DFT results

Formula & Space group & Method & Remark & Result \\
\hline
CmO2 & Fm-3m, no. 225 & r2SCAN meta-GGA & - & volume-normalised absorption cross-section of a small spherical particle in water over 400–700 nm 12 μm²/μm³; volume-normalised absorption cross-section of a small spherical particle in water over 700–1350 nm 23 μm²/μm³ \\
HgCdTe2 & R3m, no. 160 & r2SCAN + spin-orbit coupling & The undoped crystal's own electrons and holes change the coefficient by 10 μV/K or more up to 10¹⁹ per cm³ at 300 K, up to 10¹⁹ at 600 K and up to 10²⁰ at 900 K, and the second set's often at heavier doping and lower temperature too. Those values, of which some even have their sign reversed, hang on the gap, and on giving electrons and holes the same relaxation time. r2SCAN can close a real gap. HSE06 gives these bands a gap of 0.32 eV & conductivity-to-relaxation-time ratio (undoped, a direction, 300 K) 0.41 ×10¹⁸ per Ω m s; conductivity-to-relaxation-time ratio (undoped, a direction, 600 K) 1.1 ×10¹⁸ per Ω m s; conductivity-to-relaxation-time ratio (undoped, a direction, 900 K) 2.1 ×10¹⁸ per Ω m s; intrinsic c-axis conductivity per unit relaxation time (σc/τ) at T = 300 K 0.33 ×10¹⁸ per Ω m s; intrinsic c-axis conductivity per unit relaxation time (σc/τ) at T = 600 K 0.86 ×10¹⁸ per Ω m s; intrinsic c-axis conductivity per unit relaxation time (σc/τ) at T = 900 K 1.6 ×10¹⁸ per Ω m s \\